{"formula": "Pd3Pb3Bi4", "sg": "Cmcm", "case": "(061) surface", "xc": "r²SCAN+rVV10", "work function [eV]": 4.1}
{"formula": "(10-10) diiron silicide surface", "sg": "P-62m", "case": "16.7 Å thin film", "xc": "GGA-PBEsol", "work function [eV]": 4.9}
{"formula": "AlCuMg2", "case": "(0001) surface slab, about 13 Å thick, orientation given in the ordered crystal's axes, with calcium in place of the outermost magnesium", "xc": "vdW-DF3-opt2", "work function [eV]": 2.9}
{"formula": "(3-2-12) Co3Ti4 surface", "sg": "R-3", "xc": "r²SCAN", "work function [eV]": 4.1}
{"formula": "TiRh4Al3", "sg": "P4/mmm", "case": "(113) surface", "xc": "r²SCAN", "work function [eV]": 4.4}
{"formula": "(001) Ag4Mg3 surface", "sg": "I4/mmm", "case": "outermost layer Ag, subsurface Mg", "xc": "r²SCAN", "work function [eV]": 4.2}
{"formula": "Ti5Si3", "sg": "P63/mcm", "case": "(0001) surface", "experiment": "Ti5Si3 (P63/mcm): work function = 3.71 eV", "xc": "r²SCAN", "work function [eV]": 3.2}
{"formula": "(001) B7Se3 surface", "sg": "C2/m", "xc": "r²SCAN+rVV10", "work function [eV]": 4.9}
{"formula": "MgZr8", "sg": "Cmcm", "case": "(221) surface", "xc": "r²SCAN", "work function [eV]": 3.5}
{"formula": "(100) NaCl-type terbium monosulfide surface", "xc": "r²SCAN", "work function [eV]": 2.3}
{"formula": "Nb2MoCo", "sg": "Fm-3m", "case": "(110) surface, 6.6 Å film", "xc": "optPBE-vdW", "work function [eV]": 4.7}
{"formula": "Fe3Co4Si", "sg": "R-3m", "case": "(01-18) surface", "xc": "r²SCAN", "work function [eV]": 4.9}
{"formula": "(100) AuLaSb2 surface", "sg": "P4/nmm", "case": "outermost layer AuLaSb2, subsurface AuLaSb2", "xc": "r²SCAN+rVV10", "work function [eV]": 3.8}
{"formula": "BaPt2Zn2", "sg": "I4/mmm", "case": "(100) surface, 4.3 Å film", "xc": "HSE12s", "work function [eV]": 3.4}
{"formula": "MnGaSi", "sg": "I4/mmm", "case": "(001) surface, no spin", "xc": "r²SCAN", "work function [eV]": 3.5}
{"formula": "(0001) Zr2Mg3 surface", "sg": "R-3m", "case": "12.9 Å thin film", "xc": "r²SCAN+SOC", "work function [eV]": 3.9}
{"formula": "(111) beta-AuTi3 surface", "xc": "r²SCAN", "work function [eV]": 3.5}
{"formula": "(101) alpha-Al2BaGe2 surface", "case": "outermost layer Ba (out of BaAl), subsurface Al", "xc": "r²SCAN", "work function [eV]": 2.6}
{"formula": "B2 YRh", "sg": "Pm-3m", "case": "(211) surface", "xc": "r²SCAN", "work function [eV]": 3.2}
{"formula": "(11-20) Ga3CuTa2 surface", "sg": "P63/mmc", "xc": "r²SCAN", "work function [eV]": 4.5}
{"formula": "Hf2Zr6N", "sg": "P-3m1", "case": "(01-13) surface", "xc": "r²SCAN", "work function [eV]": 3.8}
{"formula": "(21-34) Hf7Y6P14 surface", "sg": "R-3", "xc": "r²SCAN", "work function [eV]": 3.8}
{"formula": "(001) AlLa surface", "sg": "Cmcm", "case": "outermost layer Al, subsurface La2Al", "xc": "r²SCAN", "work function [eV]": 3.8}
{"formula": "(210) RhHfSi surface", "sg": "Pnma", "xc": "r²SCAN", "work function [eV]": 4.5}
{"formula": "(100) Ag3MnS4 surface", "sg": "I-42m", "case": "11.2 Å thin film", "xc": "HSE06", "work function [eV]": 6.0}
{"formula": "Ag5Br2Cl4", "sg": "R-3m", "case": "(0001) surface", "xc": "r²SCAN+rVV10", "work function [eV]": 6.9}